Computed values

epsilon-Mn4N by DFT-PBEsol (remark: doubtful) -> cell volume V 50.20 Å³, number of atoms in the cell 5
Ba2SeH2 (I4/mmm) by SCAN -> unit cell volume (10 atoms) 244.5 Å³, volume per atom 24.45 Å³
H2CoO2 (P-3m1) by rev-vdW-DF2 -> cell volume V (5 atoms) 38.58 Å³, volume per atom 7.717 Å³
CaGeIn4S8 (R3m) by SevenNet-0 (machine-learned potential) -> conventional cell volume (hexagonal axes, Z = 3) 1049 Å³